DFT results

Crystal; Symmetry; System; Functional; Result
Y₂ZnAl₂; C2/m; -; r2SCAN; "mean Bader basin volume (Y) 18.0 Å³; mean Bader basin volume (Zn) 25.4 Å³; mean Bader basin volume (Al) 25.0 Å³"
Ca₃Mg₂Ag₇; R3̄m; -; r2SCAN; "states at the Fermi level per eV per atom of its element (Ca 3d) 0.62; states at the Fermi level per eV per atom of its element (Ag 4d) 0.046"
CsCuSb₂Cl₈; P1̄; -; r²SCAN+rVV10; "energy above hull 43 meV/atom; cohesive energy 2.97 eV/atom; density 3.38 g/cm³; formation energy with spin-orbit coupling -1.215 eV/atom"
La₁₂MgCo₆; Im3̄; -; r2SCAN; electrons outside the atoms per formula unit 0.62
CoC₄N₂H₄Cl₂(0 1 0); Cmmm; top layer 2 H, then Cl, from the bulk band edges; r²SCAN+rVV10; surface electron affinity 4.07 eV
InRuO₄; P2₁/c; -; r2SCAN; "mean phonon frequency (In) 166 cm-1; mean phonon frequency (Ru) 254 cm-1; mean phonon frequency (O) 442 cm-1"
Sr3Ru2O7; I4/mmm; j: 0.53, double counting: following, bands: r2scan, kelvin: 600; r²SCAN+DMFT at 600 K with J = 0.53 eV, paramagnetic; "paramagnet's gap by DMFT 0.0 eV; paramagnet's largest lasting local moment along one axis by DMFT 1.02 μB; largest instantaneous local moment along one axis by DMFT 1.74 μB"
MnPt₅As; P4/mmm; -; r2SCAN; bulk modulus 210 GPa
PbSb2O6-type CaSb₂O₆(0001); -; top layer a half layer of Ca, then 3 O; r2SCAN; "filled surface states above valence top 0.20 eV; tensile surface stress averaged over directions -1.4 N/m"
Y₈RhAg₂; C2/m; -; r2SCAN; calculated band gap 0.00 eV
TbHoZn₂As₂O₂; P4mm; -; r2SCAN; "electrons per atom (filled shells, Tb 5d) 1.4; band centre from the valence band top (filled shells, Tb 5d) -4.62 eV; electrons per atom (filled shells, Ho 5d) 1.4; band centre from the valence band top (filled shells, Ho 5d) -4.65 eV; electrons per atom (filled shells, Zn 3d) 10; band centre from the valence band top (filled shells, Zn 3d) -7.56 eV"
Tl₃Pr₂DyTe₆; C2/m; -; r²SCAN+rVV10; volume 35.5 Å³/atom